Calculated properties

When BaSrGa₄O₈ (P3̄1m, no. 162) is calculated with HSE, the cell volume V (14 atoms) is 204.6 Å³ and the volume per atom is 14.62 Å³.
When PdSi (F4̄3m, no. 216) is calculated with HSE, the cell volume V is 157.4 Å³, the number of atoms in the cell is 8 and the volume per atom is 19.68 Å³.
When CaSe (P6₃/mmc, no. 194) is calculated with HSE, the cell volume V is 128.5 Å³, the number of formula units Z is 2 and the volume per atom is 32.12 Å³.
When Ni3PtN (Pm-3m) is calculated with r²SCAN, the cell volume V is 53.65 Å³ and the number of atoms in the cell is 5.
When cubic La₂O₃ is calculated with r2SCAN+U, the cell volume V (Z = 16) is 1474 Å³.
We ran r²SCAN on NaBaAgHfS₄ (I4̄, no. 82) and found that its cell volume V is 416.3 Å³ and its number of atoms in the cell is 16.
When Ca₂HgSi (Fm3̄m, no. 225) is calculated with HISS+SOC, the cell volume V is 402.1 Å³ and the number of formula units Z is 4.
When NdIn₄Te₅ (R3̄m, no. 166) is calculated with r2SCAN+rVV10, the cell volume V (hexagonal axes, Z = 3) is 961.2 Å³.
We ran HSE on Cr₂AlC (C2/m, no. 12) (remark: doubtful) and found that its cell volume V is 101.3 Å³, its number of atoms in the cell is 8 and its volume per atom is 12.66 Å³.
We ran r2SCAN+rVV10 on BaScAs (P4/nmm) and found that its cell volume V (6 atoms) is 198.1 Å³.
When Cs2Se (Fm-3m) is calculated with rSCAN, the cell volume V is 603.1 Å³ and the number of atoms in the cell is 12.
When CsTlHfO3 (Ama2) is calculated with r²SCAN, the cell volume V (Z = 4) is 484.1 Å³.
When La2PtAg3 (Pmm2) is calculated with GGA-PBEsol, the cell volume V is 138.9 Å³ and the number of formula units Z is 1.
We ran r²SCAN on MnTiN₂ (P6₃mc, no. 186) and found that its cell volume V is 85.20 Å³ and its number of atoms in the cell is 8.
When Be₄SeS₃ (P4̄3m, no. 215) is calculated with GGA-PBE, the cell volume V is 121.4 Å³ and the number of atoms in the cell is 8.
When ZnAt₂ (I4̄2d, no. 122) is calculated with r²SCAN, the cell volume V (12 atoms) is 502.1 Å³.
When SrPbNb2O6 (P4/mmm) is calculated with optB88-vdW, the cell volume V (Z = 1) is 135.5 Å³.
When TiFePt2 (P4/mmm) is calculated with r²SCAN, the cell volume V is 57.44 Å³ and the number of atoms in the cell is 4.
We ran PET-MAD-S 1.6 (machine-learned potential) on Au₂Ga₂S₃Se (Pm, no. 6) and found that its cell volume V is 153.5 Å³ and its number of atoms in the cell is 8.
When AgVO₄ (P1̄, no. 2) is calculated with r2SCAN+U, the cell volume V (12 atoms) is 138.4 Å³.
When WMoPd₄ (P4/mmm, no. 123) is calculated with EAM (force field), the cell volume V is 95.62 Å³, the number of formula units Z is 1 and the volume per atom is 15.94 Å³.
When C6H6AlIO2 (P-1) is calculated with rVV10, the cell volume V is 391.0 Å³ and the number of formula units Z is 2.
We ran r²SCAN on Ta3Os (P4/mmm) and found that its cell volume V is 67.78 Å³, its number of formula units Z is 1 and its volume per atom is 16.95 Å³.
We ran r²SCAN on CuAl₂Se₄ (I4̄2m, no. 121) and found that its cell volume V is 327.2 Å³, its number of formula units Z is 2 and its volume per atom is 23.37 Å³.